Crystal; Space group; Case; Theory; Remark; Result
SrGaAs; Pnma; absolute temperature 600 K; r²SCAN+rVV10; "metallic, and in good metals electrons carry most of the heat; the lattice part leaves out scattering by electrons, so may be too high"; "lattice component of thermal conductivity (κ_l) 1.6 W/mK; κ_lat without phonon-isotope scattering 1.6 W/mK; lattice thermal conductivity at a grain size of 100 nm 1.3 W/mK; thermal diffusivity α (lattice only) 1.0 mm²/s; constant-volume volumetric heat capacity ρc_v 1.60 MJ/(m³ K); heat-capacity-weighted mean anharmonic linewidth relative to frequency (%) 3.8"
NiSnO3; R-3; at 300 K; r²SCAN+U; -; "lattice component of thermal conductivity (κ_l) 14 W/mK; κ_lat without phonon-isotope scattering 14 W/mK; lattice thermal conductivity at a grain size of 100 nm 6.8 W/mK; thermal diffusivity α (lattice only) 4.9 mm²/s; constant-volume volumetric heat capacity ρc_v 2.84 MJ/(m³ K); heat-capacity-weighted mean anharmonic linewidth relative to frequency (%) 1.4"
AgMgZnF6; C2/c; absolute temperature 300 K; r²SCAN; -; "lattice component of thermal conductivity (κ_l) 3.2 W/mK; κ_lat without phonon-isotope scattering 3.2 W/mK; lattice thermal conductivity at a grain size of 100 nm 2.6 W/mK; thermal diffusivity α (lattice only) 1.1 mm²/s; constant-volume volumetric heat capacity ρc_v 2.85 MJ/(m³ K); heat-capacity-weighted mean anharmonic linewidth relative to frequency (%) 3.0"
MgNiSnO4; Imma; absolute temperature 300 K; r²SCAN+U; -; "lattice component of thermal conductivity (κ_l) 26 W/mK; κ_lat without phonon-isotope scattering 27 W/mK; lattice thermal conductivity at a grain size of 100 nm 10 W/mK; thermal diffusivity α (lattice only) 9.5 mm²/s; constant-volume volumetric heat capacity ρc_v 2.73 MJ/(m³ K); heat-capacity-weighted mean anharmonic linewidth relative to frequency (%) 0.91"
Sr6ZrO8; Fm-3m; absolute temperature 600 K; r²SCAN; -; "lattice component of thermal conductivity (κ_l) 2.5 W/mK; κ_lat without phonon-isotope scattering 2.5 W/mK; lattice thermal conductivity at a grain size of 100 nm 1.9 W/mK; thermal diffusivity α (lattice only) 1.1 mm²/s; constant-volume volumetric heat capacity ρc_v 2.29 MJ/(m³ K); heat-capacity-weighted mean anharmonic linewidth relative to frequency (%) 6.6"
RbY3F10; Fm-3m; absolute temperature 600 K; r²SCAN; -; "lattice component of thermal conductivity (κ_l) 1.8 W/mK; κ_lat without phonon-isotope scattering 1.8 W/mK; lattice thermal conductivity at a grain size of 100 nm 1.6 W/mK; thermal diffusivity α (lattice only) 0.62 mm²/s; constant-volume volumetric heat capacity ρc_v 2.87 MJ/(m³ K); heat-capacity-weighted mean anharmonic linewidth relative to frequency (%) 6.2"
Na2Ba2UO2S4; P-1; absolute temperature 300 K; r²SCAN; -; "phononic part of the thermal conductivity for heat flow along the crystallographic a axis 0.99 W/mK; κ_ph ∥ b 0.84 W/mK; κ_lat (c axis) 0.95 W/mK"
Mg4VO5; I4/m; absolute temperature 600 K; r²SCAN+U; -; "phononic part of the thermal conductivity for heat flow along the crystallographic a axis 15 W/mK; κ_ph ∥ b 15 W/mK; κ_lat (c axis) 15 W/mK"
CoCr2Se4; C2/m; absolute temperature 300 K; r²SCAN; -; "phononic part of the thermal conductivity for heat flow along the crystallographic a axis 2.5 W/mK; κ_ph ∥ b 3.9 W/mK; κ_lat (c axis) 3.7 W/mK"
MoSeS; P-6m2; absolute temperature 300 K; r²SCAN+rVV10; -; "phononic part of the thermal conductivity for heat flow along the crystallographic a axis 69 W/mK; κ_ph ∥ b 69 W/mK; κ_lat (c axis) 1.4 W/mK"
Ba2LaFeO6; Fm-3m; absolute temperature 600 K; r²SCAN+U; -; "lattice component of thermal conductivity (κ_l) 1.8 W/mK; κ_lat without phonon-isotope scattering 1.8 W/mK; lattice thermal conductivity at a grain size of 100 nm 1.7 W/mK; thermal diffusivity α (lattice only) 0.68 mm²/s; constant-volume volumetric heat capacity ρc_v 2.66 MJ/(m³ K); heat-capacity-weighted mean anharmonic linewidth relative to frequency (%) 6.3"
MnRhSe2; Pmm2; absolute temperature 300 K; r²SCAN+rVV10; "metallic, and in good metals electrons carry most of the heat; the lattice part leaves out scattering by electrons, so may be too high"; "phononic part of the thermal conductivity for heat flow along the crystallographic a axis 3.5 W/mK; κ_ph ∥ b 2.6 W/mK; κ_lat (c axis) 1.1 W/mK"
AgCrP2Se6; C2; absolute temperature 300 K; r²SCAN+rVV10; -; "lattice component of thermal conductivity (κ_l) 0.89 W/mK; κ_lat without phonon-isotope scattering 0.90 W/mK; lattice thermal conductivity at a grain size of 100 nm 0.62 W/mK; thermal diffusivity α (lattice only) 0.55 mm²/s; constant-volume volumetric heat capacity ρc_v 1.62 MJ/(m³ K); heat-capacity-weighted mean anharmonic linewidth relative to frequency (%) 5.9"
FeVO4; Cmcm; at 600 K; r²SCAN+U; -; "lattice component of thermal conductivity (κ_l) 5.2 W/mK; κ_lat without phonon-isotope scattering 5.2 W/mK; lattice thermal conductivity at a grain size of 100 nm 4.1 W/mK; thermal diffusivity α (lattice only) 1.6 mm²/s; constant-volume volumetric heat capacity ρc_v 3.15 MJ/(m³ K); heat-capacity-weighted mean anharmonic linewidth relative to frequency (%) 4.1"
cubic Laves phase TiCo2; -; absolute temperature 300 K; r²SCAN; "metallic, and in good metals electrons carry most of the heat; the lattice part leaves out scattering by electrons, so may be too high"; "lattice component of thermal conductivity (κ_l) 12 W/mK; κ_lat without phonon-isotope scattering 12 W/mK; lattice thermal conductivity at a grain size of 100 nm 9.7 W/mK; thermal diffusivity α (lattice only) 4.0 mm²/s; constant-volume volumetric heat capacity ρc_v 3.07 MJ/(m³ K); heat-capacity-weighted mean anharmonic linewidth relative to frequency (%) 0.88"
SrAuF4; I4/mcm; at 300 K; r²SCAN; -; "phononic part of the thermal conductivity for heat flow along the crystallographic a axis 3.7 W/mK; κ_ph ∥ b 3.7 W/mK; κ_lat (c axis) 4.7 W/mK"
Cs2PbO2; P-1; at 300 K; r²SCAN+rVV10; -; "phononic part of the thermal conductivity for heat flow along the crystallographic a axis 0.89 W/mK; κ_ph ∥ b 0.66 W/mK; κ_lat (c axis) 0.62 W/mK"
PdSO4; C2/c; absolute temperature 600 K; r²SCAN; -; "phononic part of the thermal conductivity for heat flow along the crystallographic a axis 4.2 W/mK; κ_ph ∥ b 1.7 W/mK; κ_lat (c axis) 4.1 W/mK"
MnHfF6; R-3; absolute temperature 300 K; r²SCAN+U; -; "lattice component of thermal conductivity (κ_l) 1.7 W/mK; κ_lat without phonon-isotope scattering 1.7 W/mK; lattice thermal conductivity at a grain size of 100 nm 1.6 W/mK; thermal diffusivity α (lattice only) 0.79 mm²/s; constant-volume volumetric heat capacity ρc_v 2.19 MJ/(m³ K); heat-capacity-weighted mean anharmonic linewidth relative to frequency (%) 6.8"
AgAlSi3O8; P-1; absolute temperature 300 K; r²SCAN; -; "lattice component of thermal conductivity (κ_l) 1.5 W/mK; κ_lat without phonon-isotope scattering 1.5 W/mK; lattice thermal conductivity at a grain size of 100 nm 1.5 W/mK; thermal diffusivity α (lattice only) 0.73 mm²/s; constant-volume volumetric heat capacity ρc_v 2.03 MJ/(m³ K)"
β-FeSi2; -; absolute temperature 600 K; r²SCAN; -; "phononic part of the thermal conductivity for heat flow along the crystallographic a axis 13 W/mK; κ_ph ∥ b 13 W/mK; κ_lat (c axis) 13 W/mK"
CuZn2AlTe4; I-42m; absolute temperature 300 K; r²SCAN+rVV10; -; "phononic part of the thermal conductivity for heat flow along the crystallographic a axis 13 W/mK; κ_ph ∥ b 13 W/mK; κ_lat (c axis) 12 W/mK"
Cu3ZnCr8Se16; R3m; absolute temperature 600 K; r²SCAN; "metallic, and in good metals electrons carry most of the heat; the lattice part leaves out scattering by electrons, so may be too high"; "lattice component of thermal conductivity (κ_l) 4.9 W/mK; κ_lat without phonon-isotope scattering 4.9 W/mK; lattice thermal conductivity at a grain size of 100 nm 3.2 W/mK; thermal diffusivity α (lattice only) 2.4 mm²/s; constant-volume volumetric heat capacity ρc_v 2.02 MJ/(m³ K); heat-capacity-weighted mean anharmonic linewidth relative to frequency (%) 1.7"
K2Se3; Cmc21; absolute temperature 300 K; r²SCAN+rVV10; -; "lattice component of thermal conductivity (κ_l) 0.80 W/mK; κ_lat without phonon-isotope scattering 0.80 W/mK; lattice thermal conductivity at a grain size of 100 nm 0.66 W/mK; thermal diffusivity α (lattice only) 0.60 mm²/s; constant-volume volumetric heat capacity ρc_v 1.34 MJ/(m³ K); heat-capacity-weighted mean anharmonic linewidth relative to frequency (%) 3.8"
Na5Ho4Si4O16F; I-4; absolute temperature 300 K; r²SCAN; -; "lattice component of thermal conductivity (κ_l) 1.8 W/mK; κ_lat without phonon-isotope scattering 1.8 W/mK; lattice thermal conductivity at a grain size of 100 nm 1.6 W/mK; thermal diffusivity α (lattice only) 0.71 mm²/s; constant-volume volumetric heat capacity ρc_v 2.59 MJ/(m³ K)"
Mo9Se11; P63/m; absolute temperature 300 K; r²SCAN; "metallic, and in good metals electrons carry most of the heat; the lattice part leaves out scattering by electrons, so may be too high"; "lattice component of thermal conductivity (κ_l) 2.1 W/mK; κ_lat without phonon-isotope scattering 2.1 W/mK; lattice thermal conductivity at a grain size of 100 nm 1.2 W/mK; thermal diffusivity α (lattice only) 1.3 mm²/s; constant-volume volumetric heat capacity ρc_v 1.61 MJ/(m³ K); heat-capacity-weighted mean anharmonic linewidth relative to frequency (%) 1.7"
In2RhS4; Imma; absolute temperature 600 K; r²SCAN; "metallic, and in good metals electrons carry most of the heat; the lattice part leaves out scattering by electrons, so may be too high"; "phononic part of the thermal conductivity for heat flow along the crystallographic a axis 1.8 W/mK; κ_ph ∥ b 2.0 W/mK; κ_lat (c axis) 1.7 W/mK"
SrAgSeF; P4/nmm; absolute temperature 300 K; r²SCAN; -; "lattice component of thermal conductivity (κ_l) 1.2 W/mK; κ_lat without phonon-isotope scattering 1.2 W/mK; lattice thermal conductivity at a grain size of 100 nm 1.1 W/mK; thermal diffusivity α (lattice only) 0.60 mm²/s; constant-volume volumetric heat capacity ρc_v 1.96 MJ/(m³ K); heat-capacity-weighted mean anharmonic linewidth relative to frequency (%) 6.8"
alpha-AgF2; Pbca; at 300 K; r²SCAN; -; "phononic part of the thermal conductivity for heat flow along the crystallographic a axis 3.7 W/mK; κ_ph ∥ b 4.5 W/mK; κ_lat (c axis) 1.3 W/mK"
MgMoN2; P63/mmc; at 300 K; r²SCAN; -; "phononic part of the thermal conductivity for heat flow along the crystallographic a axis 67 W/mK; κ_ph ∥ b 67 W/mK; κ_lat (c axis) 30 W/mK"
Mn5O9F; P1; absolute temperature 300 K; r²SCAN+U+rVV10; -; "phononic part of the thermal conductivity for heat flow along the crystallographic a axis 9.4 W/mK; κ_ph ∥ b 55 W/mK; κ_lat (c axis) 54 W/mK"
Co(IO3)2; P21; at 300 K; r²SCAN; -; "phononic part of the thermal conductivity for heat flow along the crystallographic a axis 2.6 W/mK; κ_ph ∥ b 1.5 W/mK; κ_lat (c axis) 2.4 W/mK"